| compound | space group | theory | result |
|---|---|---|---|
| LaCo3Ga4 | P4/mmm | r2SCAN | volume of the conventional unit cell (Z = 1) 131.5 Å³ |
| π-tin selenide | - | PBEsol | unit-cell volume (Z = 32) 1679 Å³ |
| Ge₂N₂O | #36 | LDA | unit cell volume 272.8 Å³; number of atoms in the cell 20; volume per atom 13.64 Å³ |
| Fe2Co3Au3 | P-4m2 | EAM (force field) | unit cell volume 107.2 Å³; number of atoms in the cell 8 |
| LiFeHf2O6 | R3 | PBE | unit cell volume (hexagonal axes, Z = 3) 350.6 Å³ |
| NaMg₂InSe₄ | #121 | PBEsol | unit cell volume (Z = 2) 449.1 Å³; volume per atom 28.07 Å³ |
| Sr₂SeSO₂ | #9 | PBEsol | unit cell volume 1004 Å³; number of atoms in the cell 48 |
| Y₄IrSe₃ | #65 | r2SCAN | unit cell volume 392.2 Å³; number of atoms in the cell 16 |